Simulation summary

PBEsol predicts that Sr₂CuO₄ in I4/mmm (4 GPa) has a lowest ω_opt(Γ) (< 0 if imaginary) of 129.2 cm⁻¹.
HSE06 gives SnTiSiGeO₇ in P1 a lowest ω_opt(Γ) (< 0 if imaginary) of 86.03 cm⁻¹.
PBEsol gives La₃SbBiAs in C2/c (0.5 GPa) a lowest ω_opt(Γ) (< 0 if imaginary) of 62.50 cm⁻¹.
PBEsol predicts that MgAs₂O₆ in P3̄1m has a lowest ω_opt(Γ) (< 0 if imaginary) of 189.2 cm⁻¹.
PBEsol predicts that CaLa₂TiO₆ in R3 has a lowest ω_opt(Γ) (< 0 if imaginary) of 88.41 cm⁻¹, an orientationally averaged electronic relative permittivity εr,∞ of 5.115, a static refractive index n(0) averaged over directions of 2.262 and a birefringence n∥ − n⊥ relative to the optic axis of -0.077.
PBEsol gives ScLiS₂ in P3m1 a lowest ω_opt(Γ) (< 0 if imaginary) of 164.6 cm⁻¹, an orientationally averaged electronic relative permittivity εr,∞ of 6.192, a static refractive index n(0) averaged over directions of 2.488 and a birefringence n∥ − n⊥ relative to the optic axis of -0.506.
PBEsol gives PdPt2Bi2 in R-3m (-1% biaxial strain in the (0001) plane) a lowest ω_opt(Γ) (< 0 if imaginary) of 82.62 cm⁻¹.
r2SCAN predicts that EuP₂O₄I in P4/mmm has a lowest ω_opt(Γ) (< 0 if imaginary) of -508.6 cm⁻¹.